## Cs2RbPaO4 (P2/m)
r²SCAN results
volume of the conventional unit cell (Z = 1): 175.5 Å³

## NpB2C (R-3m)
r²SCAN results
volume of the conventional unit cell (hexagonal axes, 36 atoms): 409.3 Å³

## ScPt2Si (Cmcm)
PET-OMat-S (machine-learned potential) results
volume of the conventional unit cell: 258.8 Å³
number of atoms in the cell: 16

## O'3-NaNiO2
r2SCAN+U results
volume of the conventional unit cell (Z = 2): 78.64 Å³
volume per atom: 9.830 Å³

## 3C-GeC
GGA-PBE results
volume of the conventional unit cell: 97.70 Å³
number of formula units Z: 4

## AgNiPdSn (P3m1)
LDA results
volume of the conventional unit cell (Z = 1): 69.02 Å³
volume per atom: 17.26 Å³

## CuMn2B3O12 (C2)
GGA-PBE results
volume of the conventional unit cell: 538.9 Å³
number of atoms in the cell: 36
volume per atom: 14.97 Å³

## olivine LiMnPO4
r2SCAN+U results
volume of the conventional unit cell: 301.3 Å³
number of formula units Z: 4

## Ni4Nb2O9 (Pbcn)
r²SCAN results
volume of the conventional unit cell (60 atoms): 628.8 Å³

## CeIr2P2 (P4/nmm)
r²SCAN results
volume of the conventional unit cell (Z = 2): 165.3 Å³

## UCuSn (P63mc)
r²SCAN results
volume of the conventional unit cell: 135.8 Å³
number of atoms in the cell: 6

## Ba3As2 (P-3m1)
MACE-MPA-0 (machine-learned potential) results
remark: doubtful: it relaxed to a cell whose proportions differ from the given one's by over 8%
volume of the conventional unit cell: 196.9 Å³
number of atoms in the cell: 5

## SnTaSeS (P3m1)
r²SCAN results
volume of the conventional unit cell (4 atoms): 89.28 Å³

## Sc2HfGaC (P4/mmm)
PET-OMAD-S (machine-learned potential) results
volume of the conventional unit cell (5 atoms): 85.88 Å³

## Mg3SbN (Pm-3m)
r²SCAN results
volume of the conventional unit cell: 81.60 Å³
number of formula units Z: 1

## MgNiO2 (P4/mmm)
LDA results
remark: doubtful
volume of the conventional unit cell (Z = 1): 34.48 Å³

## hexagonal Gd2O3 (P-3m1)
r²SCAN results
volume of the conventional unit cell: 71.00 Å³
number of formula units Z: 1

## ScReRu2Si4 (P-1)
r²SCAN results
volume of the conventional unit cell: 232.5 Å³
number of atoms in the cell: 16

## Pd4Bi3 (I4/mmm)
MACE-MPA-0 (machine-learned potential) results
volume of the conventional unit cell: 288.5 Å³
number of formula units Z: 2

## ZnSnO2 (P4mm)
rev-vdW-DF2 results
volume of the conventional unit cell (4 atoms): 69.04 Å³

## zincite (ZnO)
r²SCAN results
volume of the conventional unit cell (4 atoms): 47.24 Å³

## EuZn2P2 (P-3m1)
rev-vdW-DF2 results
volume of the conventional unit cell: 97.20 Å³
number of formula units Z: 1

## thortveitite-type Cd2As2O7 (C2/m)
r²SCAN results
volume of the conventional unit cell: 302.7 Å³
number of formula units Z: 2

## YNi2Si2 (I4/mmm)
r²SCAN results
volume of the conventional unit cell (Z = 2): 147.9 Å³
volume per atom: 14.79 Å³